First-principles data

* orthorhombic HfTi$_2$N (Cmmm, No. 65): r²SCAN volume of the unit cell (8 atoms) 118.4 Å³